First-principles data

tetragonal Sr$_4$As$_2$O(001)/cubic ZnSe(110) stack
functional: r²SCAN+rVV10 with HSE06 band edges
valence offset (film less substrate): 1.24 eV
conduction offset (film less substrate): 0.64 eV

GdY15O24 [C2], (110) surface, ending in YO3 over 2 Y and, on the other side, ending in YO2 over Y2O2, YO2 and Y
functional: r2SCAN meta-GGA
mean surface energy: 1.34 J/m²
filled surface states above valence top: 0.28 eV
empty surface states below conduction bottom: 0.70 eV
mean tensile surface stress averaged over directions: 0.3 N/m